DFT results

RbLiSiF6 (P63mc) / r²SCAN / net magnetization: 0.00 Bohr magnetons per atom